DFT results

Q: What does DFT-r2SCAN give for Bi$_{2}$CeLi$_{3}$ [P-3m1]?
A: The hole mass (in the ab plane) is 1.5 m_e and the hole mass (along c) is 0.27 m_e.